DFT results

TmPt2B in P6222 was studied in DFT (r2SCAN) (remark: 4f levels left out), where its energy above hull (E_hull) equals 0.0 meV/atom, its density of states at the Fermi energy equals 0.19 per eV per atom, its unrenormalised electronic heat capacity coefficient equals 1.80 mJ/(mol K²), its mass per unit volume equals 14.91 g/cm³ and its formation energy with SOC equals -1.094 eV atom⁻¹.
MgCaO2 in Pmmn was studied in DFT (r2SCAN), where its lowest optical-branch frequency at the BZ center (negative for an imaginary mode) equals 82.50 1/cm, its mean linear expansion coefficient α at 300 K equals 12.43 10⁻⁶/K, its Grüneisen constant γ at 300 K equals 1.782, its isobaric heat capacity at 300 K equals 81.40 J/(mol K) and its entropy (298.15 K) equals 70.92 J/(mol K).